| Compound | Space group | System | Theory | Result |
|---|---|---|---|---|
| Ca5YPbCBiO | Pmmm, #47 | (010) surface plane | r2SCAN | surface energy 1.06 J/m2 |
| Cu5ZnAl | Cmcm, #63 | - | r2SCAN | mean Bader basin volume (Cu) 13.8 Å³; mean Bader basin volume (Zn) 12.8 Å³; mean Bader basin volume (Al) 7.4 Å³ |
| Na3Nd2PmTe6 | C2/m, #12 | - | r²SCAN+rVV10 | formation energy -1.58 eV/atom |
| Hf2Ta3Ir | P63/mmc | - | r2SCAN | states at the Fermi level per eV per atom of its element (Hf 5d) 0.44; states at the Fermi level per eV per atom of its element (Ta 5d) 0.52; states at the Fermi level per eV per atom of its element (Ir 5d) 0.45 |
| HfAu4In | C2/m | - | r2SCAN | elastic constant (C44) 60.2 GPa; elastic constant (C55) 38.9 GPa; elastic constant (C66) 57.3 GPa; elastic constant (C15) 13.8 GPa; elastic constant (C25) -5.5 GPa; elastic constant (C35) 20.7 GPa |
| MoN (molybdenum mononitride) | P3m1, #156 | zirconium at the molybdenum position, 1 in every 18 substituted | SevenNet-l3i5 (machine-learned potential) | substitution energy -2.88 eV |
| MgGeN2 (magnesium germanium nitride) | I-42d, #122 | - | r²SCAN with spin–orbit coupling | valence spin splitting 0.00 meV; conduction spin splitting 0.00 meV |
| tavorite iron(III) sulfate fluoride | C2/c, #15 | - | r²SCAN+U shifted to the HSE06 gap | refractive index at long wavelengths 1.77; electronic permittivity 3.14; refractive index at 589 nm 1.82; birefringence at long wavelengths 0.070; birefringence at 589 nm 0.094; Abbe number 18 |